MgLa2GeO6 [R-3] by SevenNet-l3i5 (machine-learned potential) -> cell volume (hexagonal axes, Z = 3) 362.5 Å³
barium aluminum tantalum oxide Ba2AlTaO6 [Fm-3m, No. 225] by LDA -> cell volume (Z = 4) 491.3 Å³